{"compound": "Ba2Ge", "space_group": "Pnma, no. 62", "system": "gallium dopant on a germanium site, in the growth limit that most favours this defect", "method": "r2SCAN with HSE06 band edges", "formation energy with Fermi level at valence band top (charge +1) [eV]": 0.41, "formation energy with Fermi level at valence band top (charge 0) [eV]": 0.28, "formation energy with Fermi level at valence band top (charge -1) [eV]": 0.59}
{"compound": "WCd8Ge7P16", "space_group": "I-4, no. 82", "method": "r2SCANh", "volume [Å³ per atom]": 22.4}
{"compound": "W4Nb2C3Si3", "space_group": "P3m1, no. 156", "method": "PET-MAD-S 1.6 (machine-learned potential)", "remark": "without LO-TO splitting", "top optical phonon [cm⁻¹]": 724}
{"compound": "Cr6AlGe", "space_group": "Pm-3", "system": "on the lattice of Mo6AlGe", "method": "r2SCAN meta-GGA", "lowest optical phonon at the zone centre (negative if imaginary) [cm⁻¹]": 105.5}
{"compound": "Cu2ZnSnSeTe3", "space_group": "Cm, no. 8", "method": "r2SCAN meta-GGA", "lowest optical phonon at the zone centre (negative if imaginary) [cm⁻¹]": 53.54}
{"compound": "Rb2PdSe2", "space_group": "Immm, no. 71", "method": "r2SCAN+rVV10 and r2SCAN", "strongest infrared line [cm-1]": 227, "strongest infrared line's intensity [km/mol]": 195, "total infrared intensity [km/mol]": 375, "highest polar longitudinal frequency [cm-1]": 244}
{"compound": "TiTaRe2", "space_group": "Fm-3m, no. 225", "method": "DFT (PBEsol)", "shear modulus [GPa]": 127, "Young's modulus [GPa]": 330}
{"compound": "NaBa3Ge5", "space_group": "Fdd2", "method": "HSE06 hybrid DFT", "net moment [μB per atom]": 0.00}
{"compound": "CsZnTlF4", "space_group": "I4mm, no. 107", "method": "DFT (PBEsol)", "lowest optical phonon at the zone centre (negative if imaginary) [cm⁻¹]": 32.50, "mean electronic relative permittivity": 2.968, "long-wavelength refractive index (mean over directions)": 1.723, "birefringence (extraordinary less ordinary index)": -0.045}
{"compound": "SrYAgTe3", "space_group": "Cmcm, no. 63", "system": "(011) facet, outermost layer Ag, subsurface Te, from the bulk band edges", "method": "HSE06 hybrid DFT", "surface ionization energy [eV]": 5.45}
{"compound": "AgHgSe2", "space_group": "R-3m, no. 166", "method": "r2SCAN+rVV10", "density [g/cm³]": 8.96, "cohesive energy [eV/atom]": 2.42, "states at Fermi level [per eV per atom]": 0.512}
{"compound": "CoAgPtNiAl4", "space_group": "Pmmm", "system": "1 + 1 superlattice", "method": "HSE06 hybrid DFT", "net moment [μB per atom]": 0.20}
{"compound": "P213 ZrOS(110) on I-42d CuInS2(110)", "method": "r2SCAN+rVV10", "work of separation [J/m²]": 1.20, "shortest distance across [Å]": 2.29, "interface dipole [eV]": 0.0877}
{"compound": "Y2Pt6Al", "space_group": "C2/m, no. 12", "method": "r2SCAN meta-GGA", "bulk modulus [GPa]": 168}
{"compound": "LaCoPdGe2", "space_group": "I-4m2, no. 119", "method": "r2SCAN meta-GGA", "elastic constant (C11) [GPa]": 191, "elastic constant (C12) [GPa]": 57.4, "elastic constant (C13) [GPa]": 78.4, "elastic constant (C33) [GPa]": 164, "elastic constant (C44) [GPa]": 71.8, "elastic constant (C66) [GPa]": 55.1}
{"compound": "Co2NbTe6", "space_group": "P63/mcm, no. 193", "method": "r2SCAN+rVV10", "density [g/cm³]": 6.47, "energy above competing phases [meV/atom]": 160, "cohesive energy [eV/atom]": 3.68, "states at Fermi level [per eV per atom]": 0.36}
{"compound": "C10H6F3LiN6", "space_group": "P-1", "method": "r2SCAN+rVV10", "electrons per atom (filled shells, C 2p)": 2.4, "band centre from the valence band top (filled shells, C 2p) [eV]": -4.94, "electrons per atom (filled shells, N 2p)": 3.6, "band centre from the valence band top (filled shells, N 2p) [eV]": -3.06, "electrons per atom (filled shells, H 1s)": 0.6, "band centre from the valence band top (filled shells, H 1s) [eV]": -5.04}
{"compound": "RbLi3Np2S6", "space_group": "C2/m, no. 12", "method": "r2SCAN+rVV10", "volume [Å³ per atom]": 24.3}
{"compound": "Ce5Hf2O12", "space_group": "C2/m", "method": "r2SCAN+U", "calculated band gap with spin-orbit coupling [eV]": 0.00}
{"compound": "Mg2GeO4", "space_group": "Fd-3m", "method": "perturbation theory (r2SCAN)", "electronic permittivity, as AMSET was given it": 3.2}
{"compound": "La6N5", "space_group": "C2/m, no. 12", "method": "r2SCAN, with independent particles", "film's extinction coefficient k at 193 nm": 1.19, "film's refractive index n at 193 nm": 2.20, "thickness for an optical density of 3 at 193 nm [nm]": 88}
{"compound": "Ca3Al2GeAs", "space_group": "Imm2, no. 44", "method": "DFT (PBEsol)", "logarithmic mean energy of the phonons that couple [meV]": 12.3, "London penetration depth without defects [nm]": 90, "coherence length without defects [nm]": 67, "spread of the superconducting gap over the Fermi surface [%]": 93, "product of λ and the phonons' mean square energy [meV²]": 191}
{"compound": "Ag2MnAuCl8", "space_group": "P-1", "method": "r2SCAN with spin–orbit coupling", "magnetic anisotropy constant [MJ/m³]": 0.21, "magnetic anisotropy energy [meV per magnetic atom]": 0.38, "spin magnetisation [T]": 0.16}
{"compound": "rubidium hexafluoroplatinate(IV) (Rb2PtF6)", "space_group": "P-3m1, no. 164", "method": "r2SCAN meta-GGA", "elastic constant (C11) [GPa]": 56.0, "elastic constant (C12) [GPa]": 21.1, "elastic constant (C13) [GPa]": 18.6, "elastic constant (C33) [GPa]": 40.8, "elastic constant (C44) [GPa]": 13.9, "elastic constant (C14) [GPa]": -3.0}
{"compound": "BaCu2CrS4", "space_group": "I222, no. 23", "method": "r2SCAN meta-GGA", "Neel temperature [K]": 5.5, "mean field temperature [K]": 9.8, "Curie Weiss temperature [K]": -2.3, "magnon bandwidth [meV]": 3.0, "fastest magnon speed [km/s]": 1.6, "slowest magnon speed [km/s]": 0.73}
{"compound": "LaScO2Se", "space_group": "Cmcm, no. 63", "method": "HSE06 hybrid DFT", "calculated band gap [eV]": 3.07}
{"compound": "C11H15Cl2NO6", "space_group": "P-1, no. 2", "method": "r2SCAN+rVV10 shifted to the HSE06 gap", "calculated onset above band gap [eV]": 0.01, "onset of direct absorption at 10 per μm [eV]": 2.52, "direct absorption at 589 nm [per μm]": 0.00, "efficiency of an ideal solar cell 0.5 μm thick by direct absorption [%]": 7.5}
{"compound": "Mn2InTaO6", "space_group": "R3", "system": "neutral Mn-on-In antisite, 40-atom cell", "method": "r2SCAN meta-GGA", "mean outward shift of the defect site's first shell of neighbours [Å]": 0.023, "largest shift of a host atom [Å]": 0.323}
{"compound": "MnNi2RhN", "space_group": "P4/mmm, no. 123", "method": "r2SCAN meta-GGA", "net moment [μB per atom]": 0.08}
{"compound": "La5FeRe3O16", "space_group": "P-1, no. 2", "method": "r2SCAN with spin–orbit coupling", "orbital moments (spins along [0.47 0.46 1], Fe) [μB]": 0.048, "orbital moments (spins along [1 0.66 −0.18], Fe) [μB]": 0.042}
{"compound": "Sc2TeSe2", "space_group": "R-3m, no. 166", "method": "r2SCAN+rVV10", "shear modulus [GPa]": 20, "Young's modulus [GPa]": 49}
{"compound": "Ca2MgPt2Sn3", "space_group": "Cm", "method": "r2SCAN meta-GGA", "width of hyperbolic range [eV]": 0.00, "mean interband ε2 from 800 to 2500 nm": 27}